Simulation summary

Crystal & Symmetry & Method & Remark & Result \\
\hline
Ag3InCu2Sn2 & No. 38 & HISS & doubtful: it relaxed to a cell whose proportions differ from the given one's by over 8% & unit-cell volume (16 atoms) 297.6 Å³ \\
SrCuO2 & Cmcm & MACE-MPA-0 (machine-learned potential) & - & unit-cell volume (16 atoms) 235.7 Å³; volume per atom 14.73 Å³ \\
ZrV26 & No. 229 & r2SCAN & - & unit-cell volume 756.0 Å³; number of formula units Z 2 \\
InB5N6 & Cm & PBEsol & - & unit-cell volume (Z = 2) 187.6 Å³ \\
V12CrGe3 & No. 47 & r2SCAN & - & unit-cell volume (Z = 1) 210.9 Å³ \\
BaLaScOsSiO3 & No. 129 & r2SCAN & - & unit-cell volume (16 atoms) 268.3 Å³; volume per atom 16.77 Å³ \\
W2Pd2AgAu & No. 74 & PBEsol & - & unit-cell volume (Z = 4) 373.6 Å³ \\
TaRu2Be & Fm-3m & r2SCAN & - & unit-cell volume (16 atoms) 216.3 Å³ \\
EuCdGeS4 & Ama2 & r²SCAN+rVV10 & - & unit-cell volume 657.2 Å³; number of atoms in the cell 28 \\
Y2Sc2InN5 & No. 12 & AM05 & - & unit-cell volume (Z = 4) 510.3 Å³ \\
GeRuO3 & Pmn21 & r2SCAN & - & unit-cell volume 510.0 Å³; number of atoms in the cell 50; volume per atom 10.20 Å³ \\
MoGeSi & No. 107 & PBEsol & - & unit-cell volume (6 atoms) 84.10 Å³; volume per atom 14.02 Å³ \\
CoTi3Cu4 & No. 99 & PBEsol & - & unit-cell volume 102.4 Å³; number of atoms in the cell 8; volume per atom 12.80 Å³ \\
ScInW2O8 & P-3m1 & HSE06 & - & unit-cell volume 224.1 Å³; number of formula units Z 1 \\
VNb2N3 & P-3m1 & PET-OMat-S (machine-learned potential) & - & unit-cell volume (Z = 2) 123.6 Å³ \\
Sn4SSe2Te & No. 160 & PBEsol & - & unit-cell volume (hexagonal axes) 641.4 Å³; number of formula units Z 3 \\
Rb2Ba2AsSb & No. 99 & PET-MAD-S 1.6 (machine-learned potential) & - & unit-cell volume 283.9 Å³; number of formula units Z 1 \\
Th3P4-type trizirconium tetranitride & - & PET-OMat-S (machine-learned potential) & - & unit-cell volume 312.4 Å³; number of formula units Z 4 \\
MnFeRh2 & Fm-3m & PET-OMat-S (machine-learned potential) & - & unit-cell volume 223.0 Å³; number of atoms in the cell 16 \\
Sc5PdZn4 & No. 123 & r2SCAN & - & unit-cell volume 183.5 Å³; number of atoms in the cell 10 \\
AuBO2 & No. 15 & r²SCAN+D3(BJ) & - & unit-cell volume 207.8 Å³; number of atoms in the cell 16 \\
ScLiHfSe4 & Imma & PET-MAD-S 1.6 (machine-learned potential) & - & unit-cell volume (Z = 4) 675.7 Å³ \\
MoSi2-type Au2Al & No. 139 & PBEsol & - & unit-cell volume (6 atoms) 96.79 Å³; volume per atom 16.13 Å³ \\
Hf7SnV8W4O48 & P1 & r2SCAN & - & unit-cell volume (68 atoms) 1177 Å³ \\